Calculations on SnTe [R-3m] with rev-vdW-DF2 yield a unit cell volume (hexagonal axes, Z = 6) of 402.5 Å³. With r2SCAN meta-GGA, we obtain for Ga2AsBr [Pmn21] a conventional cell volume (Z = 2) of 228.7 Å³. Calculations on Li2TcBr6 [R-3] with r2SCAN+rVV10 yield a unit cell volume (hexagonal axes, Z = 3) of 679.9 Å³ and a volume per atom of 25.18 Å³. With r2SCAN meta-GGA, we obtain for Sr2AlSbO6 [I4/m] a cell volume (20 atoms) of 234.6 Å³ and a volume per atom of 11.73 Å³. With PET-OMat-S (machine-learned potential), we obtain for CoPt6Sn [P4/mmm] a cell volume of 125.7 Å³, a number of formula units Z of 1 and a volume per atom of 15.71 Å³. Calculations on HfTaS2Te2 [P2/m] with r2SCAN+D3(BJ) yield a unit-cell volume of 147.9 Å³, a number of formula units Z of 1 and a volume per atom of 24.65 Å³. Calculations on Zr3Rh3Al2Ga [Amm2] with DFT (PBEsol) yield a cell volume V (Z = 2) of 300.9 Å³. With HSE06 hybrid DFT, we obtain for Cs2AgMoCl6 [Fm-3m] a unit-cell volume of 1149 Å³ and a number of atoms in the cell of 40. With SevenNet-l3i5 (machine-learned potential), we obtain for Cd2HgZn2Se5 [R3m] a unit cell volume (hexagonal axes) of 826.4 Å³, a number of formula units Z of 3 and a volume per atom of 27.55 Å³. With r2SCAN meta-GGA, we obtain for Ti3MnPt12 [P4/mmm] a volume of the unit cell of 240.8 Å³ and a number of atoms in the cell of 16. Calculations on SnTa2O6 [C2/c] with r2SCAN meta-GGA yield a volume of the unit cell of 466.9 Å³ and a number of formula units Z of 4. Calculations on Ba2FeAs2O6 [C2/m] with r2SCAN+U yield a volume of the conventional unit cell (22 atoms) of 399.1 Å³.